Compound  Space group  Method  Result
TlFeBr3  Pnma  r2SCAN+U+rVV10 and HSE06  electronic permittivity 4.57; ionic permittivity 7.95; refractive index 2.14; birefringence 0.015; reflectance below the gap 0.132; electronic polarisability 17.9 Å³ per formula unit
lutetium scandate  P63/mmc  DFT-HSE06  electronic permittivity 3.74; refractive index 1.93; birefringence 0.004; reflectance below the gap 0.101; electronic polarisability 7.46 Å³ per formula unit
Zn2InGaO5  P63/mmc  DFT-HSE06  electronic permittivity 3.74; refractive index 1.93; birefringence 0.010; reflectance below the gap 0.101; electronic polarisability 12.0 Å³ per formula unit
BiCdSiS4  P4/nnc  DFT-r2SCAN  electronic permittivity 5.95; lowest optical vibration at Γ 21 cm⁻¹; highest vibration at Γ, with the longitudinal shift 534 cm⁻¹; lowest polar vibration 47 cm⁻¹; static birefringence 1.52